Computed values

At the DFT (r2SCAN) level, tetragonal Sc4AgAl3 in #123 shows a ΔEf of -0.42 eV per atom.
At the DFT (r2SCAN) level, hexagonal Mg4Cu3 in #191 shows a ΔEf of -0.03 eV per atom.
At the DFT (r2SCAN) level, monoclinic Ag2Ge2Sb2Se5S in #7 shows a ΔEf of -0.22 eV per atom.
According to DFT (r2SCAN), CaPd3Cu2 in P6/mmm has a ΔEf of -0.37 eV per atom.
According to r2SCAN+U+rVV10, Ga2TiO4Se in C2 has a ΔEf of -2.25 eV per atom.
According to DFT (r2SCAN), Ba2InSn6 in P-3m1 has a ΔEf of -0.43 eV per atom.
At the DFT-PBEsol level, Mg3Zr2Ru in P4/mmm shows a ΔEf of -0.15 eV per atom.
At the SCAN level, rhombohedral CaB2GeO6 in #148 (remark: doubtful: it includes the strain energy of another functional's geometry) shows a ΔEf of -2.67 eV per atom.
According to r2SCAN+rVV10, trigonal PtPbSbO6 in #149 has a ΔEf of -1.16 eV per atom.
At the DFT (r2SCAN) level, orthorhombic LuMgCrS4 in #74 shows a ΔEf of -1.65 eV per atom.
At the DFT (r2SCAN) level, hexagonal RaGdSi4N7 in #186 shows a ΔEf of -1.39 eV per atom.
According to DFT-PBEsol, orthorhombic Sm2Co2Ga in #71 has a ΔEf of -0.34 eV per atom.
At the SG4 level, CsK3GaI5 in P1 (remark: doubtful: it includes the strain energy of another functional's geometry) shows a ΔEf of -1.27 eV per atom.
At the DFT-PBEsol level, rhombohedral Sn5S2Se2Te in #160 shows a ΔEf of -0.42 eV per atom.
According to optB88-vdW, NaAg3ZrSe4 in P-43m (remark: doubtful: it includes the strain energy of another functional's geometry) has a ΔEf of -0.69 eV per atom.
At the DFT (r2SCAN) level, Li2TlBi3S6 in C2/m shows a ΔEf of -0.70 eV per atom.
According to DFT (r2SCAN), hexagonal CoAl6Sn2 in #189 has a ΔEf of -0.04 eV per atom.
According to DFT (r2SCAN), orthorhombic tantalum pentoxide (Ta2O5) in #51 has a ΔEf of -3.05 eV per atom. Measurements on Ta2O5 (phase not stated) find a formation enthalpy of -2060 kJ/mol.
At the DFT-PBEsol level, trigonal PtAs in #164 shows a ΔEf of -0.34 eV per atom.
At the DFT (r2SCAN) level, rhombohedral Hf2NiGa3 in #166 shows a ΔEf of -0.53 eV per atom.
At the r2SCAN+rVV10 level, Sn2PbSiO8 in Cmmm shows a ΔEf of -1.89 eV per atom.
At the r2SCAN+rVV10 level, rhombohedral Na4CeY3Se8 in #166 shows a ΔEf of -1.98 eV per atom.
At the DFT (r2SCAN) level, tetragonal SrCa4Au2O8 in #139 shows a ΔEf of -2.24 eV per atom.
At the DFT (r2SCAN) level, tetragonal K16Hg5Te8 in #123 shows a ΔEf of -0.99 eV per atom.